tetragonal ZrGeTe [P4/nmm] by DFT (r2SCAN) => electron-phonon coupling strength 0.19, percentage of the electron-phonon coupling constant λ from the three lowest branches 18 %, SC transition temperature (Tc) 0.00 K, superconducting Tc from anisotropic theory 0.00 K, electronic specific heat coefficient γ including electron-phonon enhancement 1.8 mJ/(K² mol of formula units), total density of states at E$_{F}$ (spin up + spin down) 0.21 per eV per atom